First-principles data

crystal; space group; theory; result
As4 Ca3 Ni2; C2/m, no. 12; DFT (r2SCAN); "Ca 3d PDOS at EF (states/eV/Ca atom) 0.18; Ni 3d PDOS at EF (states/eV/Ni atom) 0.67; As 4s PDOS at EF (states/eV/As atom) 0.020; As 4p PDOS at EF (states/eV/As atom) 0.35"
Ir4 La3 Mg7; C2/m, no. 12; DFT (r2SCAN); "La 5d PDOS at EF (states/eV/La atom) 0.60; La 4f PDOS at EF (states/eV/La atom) 0.070; Ir 5d PDOS at EF (states/eV/Ir atom) 0.27"
S1 Te2 Y6; C2/m, no. 12; r²SCAN+rVV10; "Y 4d PDOS at EF (states/eV/Y atom) 0.96; Te 5s PDOS at EF (states/eV/Te atom) 0.014; Te 5p PDOS at EF (states/eV/Te atom) 0.075; S 3p PDOS at EF (states/eV/S atom) 0.067"
Ca1 Fe1 O4 Sr1; I4mm, no. 107; r²SCAN+U; "Sr 4d PDOS at EF (states/eV/Sr atom) 0.009; Ca 3d PDOS at EF (states/eV/Ca atom) 0.007; Fe 3d PDOS at EF (states/eV/Fe atom) 0.14; O 2p PDOS at EF (states/eV/O atom) 0.10"
Zr6CoNi; I4/mmm; DFT (r2SCAN); "Zr 4d PDOS at EF (states/eV/Zr atom) 0.64; Co 3d PDOS at EF (states/eV/Co atom) 0.25; Ni 3d PDOS at EF (states/eV/Ni atom) 0.35"
Ga1 La4 Mg3; P4/mmm, no. 123; DFT (r2SCAN); "La 5d PDOS at EF (states/eV/La atom) 1.37; La 4f PDOS at EF (states/eV/La atom) 0.13; Ga 4s PDOS at EF (states/eV/Ga atom) 0.046; Ga 4p PDOS at EF (states/eV/Ga atom) 0.49"
Ag2 In1 Mn1 S4; I-4, no. 82; DFT (r2SCAN); "Ag 4d PDOS at EF (states/eV/Ag atom) 0.30; Mn 3d PDOS at EF (states/eV/Mn atom) 0.57; In 5s PDOS at EF (states/eV/In atom) 0.008; In 5p PDOS at EF (states/eV/In atom) 0.032; S 3p PDOS at EF (states/eV/S atom) 0.55"
In1 Zn1 Zr1; Amm2, no. 38; DFT (r2SCAN); "Zr 4d PDOS at EF (states/eV/Zr atom) 0.89; Zn 3d PDOS at EF (states/eV/Zn atom) 0.012; In 5s PDOS at EF (states/eV/In atom) 0.011; In 5p PDOS at EF (states/eV/In atom) 0.23"
Co1 Mg1 Y4; F-43m, no. 216; DFT (r2SCAN); "Y 4d PDOS at EF (states/eV/Y atom) 0.92; Co 3d PDOS at EF (states/eV/Co atom) 0.39"
Ga1 Gd3 N1; Pm-3m, no. 221; DFT (r2SCAN); "Gd 5d PDOS at EF (states/eV/Gd atom) 0.48; Gd 4f PDOS at EF (states/eV/Gd atom) 0.007; Ga 4s PDOS at EF (states/eV/Ga atom) 0.00; Ga 4p PDOS at EF (states/eV/Ga atom) 0.016; N 2p PDOS at EF (states/eV/N atom) 0.029"
Pt9 Rh1 V2; P4/mmm, no. 123; DFT (r2SCAN); "V 3d PDOS at EF (states/eV/V atom) 1.47; Rh 4d PDOS at EF (states/eV/Rh atom) 1.56; Pt 5d PDOS at EF (states/eV/Pt atom) 0.87"
Au1 La2 Rh2 Si3; Amm2, no. 38; DFT (r2SCAN); "La 5d PDOS at EF (states/eV/La atom) 0.90; La 4f PDOS at EF (states/eV/La atom) 0.079; Rh 4d PDOS at EF (states/eV/Rh atom) 0.37; Au 5d PDOS at EF (states/eV/Au atom) 0.070; Si 3p PDOS at EF (states/eV/Si atom) 0.25"
Fe1 Ga8 Zr2; P4/mmm, no. 123; DFT (r2SCAN); "Zr 4d PDOS at EF (states/eV/Zr atom) 0.59; Fe 3d PDOS at EF (states/eV/Fe atom) 1.26; Ga 4s PDOS at EF (states/eV/Ga atom) 0.079; Ga 4p PDOS at EF (states/eV/Ga atom) 0.22"
Ca6 Cu1 In5; Cmmm, no. 65; DFT (r2SCAN); "Ca 3d PDOS at EF (states/eV/Ca atom) 0.40; Cu 3d PDOS at EF (states/eV/Cu atom) 0.076; In 5s PDOS at EF (states/eV/In atom) 0.050; In 5p PDOS at EF (states/eV/In atom) 0.59"
Al1 Mo1 Ti2; P4/mmm, no. 123; DFT (r2SCAN); "Ti 3d PDOS at EF (states/eV/Ti atom) 0.63; Mo 4d PDOS at EF (states/eV/Mo atom) 0.58; Al 3p PDOS at EF (states/eV/Al atom) 0.28"
Ba6Pd2Ag; P-31m; DFT (r2SCAN); "Ba 5d PDOS at EF (states/eV/Ba atom) 0.59; Pd 4d PDOS at EF (states/eV/Pd atom) 0.039; Ag 4d PDOS at EF (states/eV/Ag atom) 0.011"
Hf3 Y2 Zn2; R3m, no. 160; DFT (r2SCAN); "Y 4d PDOS at EF (states/eV/Y atom) 0.65; Hf 5d PDOS at EF (states/eV/Hf atom) 0.55; Zn 3d PDOS at EF (states/eV/Zn atom) 0.012"
Ir2 Mg1 Rh1 Sn2 Y3; Amm2, no. 38; DFT (r2SCAN); "Y 4d PDOS at EF (states/eV/Y atom) 0.51; Rh 4d PDOS at EF (states/eV/Rh atom) 0.31; Ir 5d PDOS at EF (states/eV/Ir atom) 0.37; Sn 5s PDOS at EF (states/eV/Sn atom) 0.029; Sn 5p PDOS at EF (states/eV/Sn atom) 0.47"
YAlSi; Cmcm; DFT (r2SCAN); "Y 4d PDOS at EF (states/eV/Y atom) 0.40; Al 3p PDOS at EF (states/eV/Al atom) 0.095; Si 3p PDOS at EF (states/eV/Si atom) 0.23"
P1 Sc6 Te5; C2/m, no. 12; DFT (r2SCAN); "Sc 3d PDOS at EF (states/eV/Sc atom) 0.97; P 3p PDOS at EF (states/eV/P atom) 0.012; Te 5s PDOS at EF (states/eV/Te atom) 0.002; Te 5p PDOS at EF (states/eV/Te atom) 0.043"
B1 Bi1 Zr2; P63/mmc, no. 194; DFT (r2SCAN); "Zr 4d PDOS at EF (states/eV/Zr atom) 0.70; B 2p PDOS at EF (states/eV/B atom) 0.11; Bi 6s PDOS at EF (states/eV/Bi atom) 0.013; Bi 6p PDOS at EF (states/eV/Bi atom) 0.44"
Al2 In1 Se6 Sn1; C2/c, no. 15; r²SCAN+rVV10; "In 5s PDOS at EF (states/eV/In atom) 0.033; In 5p PDOS at EF (states/eV/In atom) 0.014; Al 3p PDOS at EF (states/eV/Al atom) 0.065; Sn 5s PDOS at EF (states/eV/Sn atom) 0.60; Sn 5p PDOS at EF (states/eV/Sn atom) 0.040; Se 4p PDOS at EF (states/eV/Se atom) 0.21"
Co3 Mn2 Ta1; Cmmm, no. 65; DFT (r2SCAN); "Ta 5d PDOS at EF (states/eV/Ta atom) 0.43; Mn 3d PDOS at EF (states/eV/Mn atom) 0.19; Co 3d PDOS at EF (states/eV/Co atom) 0.16"
Ag2 In3 Sn4; C2/m, no. 12; DFT (r2SCAN); "Ag 4d PDOS at EF (states/eV/Ag atom) 0.059; In 5s PDOS at EF (states/eV/In atom) 0.14; In 5p PDOS at EF (states/eV/In atom) 0.29; Sn 5s PDOS at EF (states/eV/Sn atom) 0.074; Sn 5p PDOS at EF (states/eV/Sn atom) 0.50"